{"formula": "orthorhombic Ta6W5Ge", "sg": "Immm", "xc": "r²SCAN", "ΔE_hull [meV atom⁻¹]": 87, "cohesive energy [eV per atom]": 7.72, "DOS at the Fermi level [per eV per atom]": 0.54, "γ_bare [mJ/(mol K²)]": 15.4, "density [g cm⁻³]": 17.13, "DFT+SOC formation energy [eV per atom]": -0.103}
{"formula": "rhombohedral Mg3Pd4Sb", "sg": "R-3m", "xc": "r²SCAN", "ΔE_hull [meV atom⁻¹]": 6, "cohesive energy [eV per atom]": 3.68, "DOS at the Fermi level [per eV per atom]": 0.26, "γ_bare [mJ/(mol K²)]": 4.96, "density [g cm⁻³]": 7.87, "DFT+SOC formation energy [eV per atom]": -0.667}
{"formula": "monoclinic InMoO4", "sg": "P21/c", "xc": "r2SCAN+U", "vibrational entropy at 50 K [J/(mol K)]": 6.6, "vibrational entropy at 100 K [J/(mol K)]": 26.4, "vibrational entropy at 200 K [J/(mol K)]": 72.6, "vibrational entropy at 298 K [J/(mol K)]": 113.4, "vibrational entropy at 600 K [J/(mol K)]": 203.4, "vibrational entropy at 1000 K [J/(mol K)]": 276.0}
{"formula": "cubic Sc12Pd6Bi", "sg": "Im-3", "xc": "r²SCAN", "ΔE_hull [meV atom⁻¹]": 76, "cohesive energy [eV per atom]": 4.60, "DOS at the Fermi level [per eV per atom]": 0.51, "γ_bare [mJ/(mol K²)]": 22.6, "density [g cm⁻³]": 5.68, "DFT+SOC formation energy [eV per atom]": -0.629}
{"formula": "Sc2ZrFe4Ge4", "sg": "Immm", "xc": "r²SCAN", "ΔE_hull [meV atom⁻¹]": 42, "cohesive energy [eV per atom]": 4.84, "DOS at the Fermi level [per eV per atom]": 0.48, "γ_bare [mJ/(mol K²)]": 12.3, "density [g cm⁻³]": 6.66}
{"formula": "cubic FeCo3N4", "sg": "P-43m", "xc": "PBEsol+DMFT", "linear specific heat coefficient γ [mJ/(mol K²)]": 22.800}
{"formula": "orthorhombic NbNiRh", "sg": "Amm2", "xc": "r²SCAN", "ΔE_hull [meV atom⁻¹]": 51, "cohesive energy [eV per atom]": 5.86, "DOS at the Fermi level [per eV per atom]": 0.52, "γ_bare [mJ/(mol K²)]": 3.69, "density [g cm⁻³]": 10.03}
{"formula": "rhombohedral TlHoTe2", "sg": "R-3m", "xc": "r2SCAN+rVV10", "vibrational entropy at 50 K [J/(mol K)]": 46.8, "vibrational entropy at 100 K [J/(mol K)]": 100.4, "vibrational entropy at 200 K [J/(mol K)]": 164.8, "vibrational entropy at 298 K [J/(mol K)]": 203.6, "vibrational entropy at 600 K [J/(mol K)]": 272.8, "vibrational entropy at 1000 K [J/(mol K)]": 324.0}